First-principles data

## MgUI6 (C2/c, monoclinic)
r2SCAN+rVV10 results
per-atom electron population of the occupied U(6d) states: 2.4
per-atom electron population of the occupied U(5f) states: 2.9
occupied U 5f band center relative to the valence band maximum: -0.61 eV
per-atom electron population of the occupied I(5p) states: 5.3
occupied I 5p band center relative to the valence band maximum: -1.98 eV

## NbMo7 (P4/mmm), at 5 GPa
WC results
calculated bandgap: 0.00 eV

## cubic MgTi2O4, +2% uniaxial deformation along [001], cell otherwise fixed
GFN1-xTB (tight binding) results
lowest q = 0 optical phonon frequency ν_opt (minus sign if imaginary): 65.73 cm-1

## Ti2RhIr (Cmmm, orthorhombic)
r2SCAN results
ε2 at 0.5 eV excluding the intraband (Drude) term: 18
ε2 at 0.75 eV excluding the intraband (Drude) term: 16
ε2 at 1 eV excluding the intraband (Drude) term: 21
ε2 at 1.25 eV excluding the intraband (Drude) term: 23
ε2 at 1.5 eV excluding the intraband (Drude) term: 26
ε2 at 2 eV excluding the intraband (Drude) term: 25

## cubic antiperovskite rubidium auride oxide
r2SCAN+rVV10 results
rate of change of the band gap with pressure: -77.9 meV/GPa
calculated band gap volume deformation potential: 1.57 eV
calculated direct band gap deformation potential ∂Eg,dir/∂ln V: 1.39 eV
bulk modulus (K): 20.1 GPa

## SrSbS2I (P21/m)
r2SCAN+rVV10 shifted to the HSE06 gap results
n(0): 2.40
electronic contribution to the dielectric constant: 5.74
n at 589 nm: 2.64
Δn (long-wavelength limit): 0.477
optical anisotropy Δn (589 nm): 0.780
direct absorption edge (α = 1 μm⁻¹): 2.80 eV

## glassy niobium hafnium lead oxide (Hf/(Nb+Hf+Pb) = 0.23, Pb/(Nb+Hf+Pb) = 0.1)
r2SCAN with HSE06's shift results
remark: a learned potential made the glass
calculated Tauc gap energy ET: 4.164 eV
refractive index n at λ = 633 nm: 2.144

## Ba3Sc2O7 (I4/mmm, tetragonal)
HSE06 results
calculated bandgap Eg for a single spin orientation: 5.85 eV

## BaCuCmO2(BO3) (P4bm, tetragonal)
r2SCAN shifted to the HSE06 gap results
n(0): 2.07
electronic contribution to the dielectric constant: 4.29
n at 589 nm: 2.16
Δn (long-wavelength limit): 0.262
optical anisotropy Δn (589 nm): 0.361
Abbe number: 13

## Ba2CaZn (P4/mmm, tetragonal)
r2SCAN results
intensity reflection coefficient at 450 nm: 54 %
intensity reflection coefficient at 550 nm: 55 %
intensity reflection coefficient at 633 nm: 65 %
intensity reflection coefficient at 650 nm: 66 %

## Na2PdCl5 (Cmcm, orthorhombic)
r2SCAN+rVV10 results
color coordinate L*: 60
a* value: 2
b*: 19
colour coordinate C* (CIELAB): 20

## NbZrCN (R3m, rhombohedral)
rVV10 results
calculated bandgap: 0.00 eV

## ScIn5N6 (P-4m2, tetragonal)
PBEsol results
lowest q = 0 optical phonon frequency ν_opt (minus sign if imaginary): 66.45 cm-1

## Tl8Al6Si6O24BrF (P23), temperature: 300
Boltzmann equation in PET-MAD, on a structure that the potential relaxed and DFT didn't results
MLIP-BTE ⟨κ_lat⟩ at 300 K: 1.07 W/m-K
lattice thermal conductivity along the most conductive direction at 300 K from the Boltzmann transport equation with a machine-learned potential: 1.07 W/m-K
lattice thermal conductivity along the least conductive direction at 300 K (BTE, machine-learned potential): 1.07 W/m-K
max/min LTC anisotropy at 300 K (MLIP-BTE): 1.00
direction-averaged LTC in the isotopically pure limit at 300 K (MLP-based phonon BTE): 1.07 W/m-K
avg. phonon linewidth/frequency (300 K, BTE, ML potential): 6.40 %

## Rb2CaNiF6 (Fm-3m, cubic)
r2SCAN+U results
largest spin magnetic moment in an atom-centered sphere: 1.76 μ_B

## Ti4SiN3 (P63/mmc, hexagonal)
r2SCAN results
ρλ figure of merit along the worst transport axis: 12.6 ×10⁻¹⁶ Ω m²

## CsAg3Br4 (Pm-3m, cubic)
r2SCAN+D3(BJ) results
remark: doubtful: it includes the strain energy of another functional's geometry
enthalpy of formation: -0.70 eV per atom

## Sc3Se (Pnma, orthorhombic)
r2SCAN results
antiferromagnetic ordering temperature: 153 K
magnetic ordering temperature in the mean-field approximation: 189 K
paramagnetic Curie–Weiss temperature: 51 K
spin wave (SW) bandwidth WSW: 332 meV
maximum spin-wave velocity: 66 km s⁻¹

## FeCo7 (Fmmm)
r2SCAN results
ρ: 8.894 g cm⁻³
mean nearest-neighbour distance: 2.470 Å
lattice parameter a: 4.980 Å
lattice constant b: 7.035 Å
lattice constant c: 9.984 Å
minimum distance from Co to any other atom: 2.465 Å

## SrPtAuAl5 (Imm2, orthorhombic)
r2SCAN results
average Bader charge of Sr: 1.39 e
average Bader charge of Pt: -4.26 e
average Bader charge of Au: -3.58 e
average Bader charge of Al: 1.29 e

## WMoN (P-421m, tetragonal), spin-orbit: if heavy
Eliashberg theory (on r2SCAN's linear response, with PBEsol's spin-orbit correction) results
isotropic Eliashberg Tc (r2SCAN, SOC-corrected where applicable): 0.5 K
Tc (anisotropic Eliashberg, r2SCAN, any SOC correction included): 0.9 K
λep (r2SCAN, with any SOC correction): 0.42
Allen-Dynes logarithmic average frequency ωln (r2SCAN, any SOC correction included): 23.3 meV
γ (r2SCAN, with SOC correction if any): 3.29 mJ/(mol K²)
clean-limit London penetration depth (r2SCAN, with any spin-orbit correction): 48 nm

## Zn2AlO2N (Cmc21, orthorhombic)
the study of doping limits (r2SCAN, against HSE06's band edges) results
n-type Fermi-level pinning position below the conduction band edge: 0.30 eV
p-type Fermi-level pinning energy above the valence-band maximum: 1.92 eV
minimum of the electron and hole doping limits: 0.30 eV

## rhombohedral lanthanum oxide fluoride, p-type carriers
r2SCAN with spin–orbit coupling results
Seebeck coefficient (1e+18 cm⁻³ doping, 600 K): 760 uV/K
Seebeck coefficient (1e+19 cm⁻³ doping, 600 K): 562 uV/K
Seebeck coefficient (1e+20 cm⁻³ doping, 600 K): 364 uV/K
Seebeck coefficient (1e+21 cm⁻³ doping, 600 K): 166 uV/K

## amorphous Ge22As14Se53Te11
r2SCAN with HSE06's shift results
remark: a learned potential made the glass
refractive index n at λ = 1550 nm: 2.718

## AgCuF4 (C2/c)
r2SCAN+U results
cell volume per atom: 12.2 Å3/atom

## Ti3Co2Pt (P4/mmm, tetragonal)
r2SCAN results
principal component of the electric field gradient at the cobalt site: 0.57 ×10²¹ V/m²
cobalt electric field gradient (EFG) asymmetry parameter: 0.00
magnitude of the Co quadrupole coupling constant: 5.76 MHz
position of the highest-frequency peak in the cobalt NQR spectrum: 1.23 MHz

## BaMn2Am2O7 (I4/mmm, tetragonal)
HSE06 results
calculated bandgap: 0.00 eV

## ZrSb2 (I4/mcm)
r2SCAN results
plasma energy: 1.56 eV
root-mean-square Fermi velocity: 4.36 ×10⁵ m/s
ρλ: 91.5 ×10⁻¹⁶ Ω m²
minimum plasma frequency: 1.51 eV
largest principal value of ωp: 1.64 eV
best-axis ρλ: 80.1 ×10⁻¹⁶ Ω m²

## AgMgRhH6 (F-43m)
MACE-MPA-0 (machine-learned potential) results
enthalpy of formation: -0.16 eV per atom

## ZrTiGe2O8 (Immm, orthorhombic), at 5 GPa
HSE06 results
lattice parameter a: 5.917 Å
lattice constant b: 6.376 Å
lattice constant c: 6.502 Å
ρ: 5.582 g cm⁻³
mean nearest-neighbour distance: 1.907 Å
shortest O nearest-neighbour distance: 1.883 Å

## IrCuGaAl (Cmme, orthorhombic)
r2SCAN results
per-atom electron population of the occupied Ga(4p) states: 2.4
DOS-weighted average of E − EF over occupied Ga 4p states: -5.30 eV
per-atom electron population of the occupied Al(3p) states: 2.2
DOS-weighted average of E − EF over occupied Al 3p states: -5.14 eV

## TlErSe2 (R-3m, rhombohedral), electron transport
HSE06 results
Seebeck coefficient (1e+18 cm⁻³ doping, 600 K): -682 uV/K
Seebeck coefficient (1e+19 cm⁻³ doping, 600 K): -484 uV/K
Seebeck coefficient (1e+20 cm⁻³ doping, 600 K): -288 uV/K
Seebeck coefficient (1e+21 cm⁻³ doping, 600 K): -122 uV/K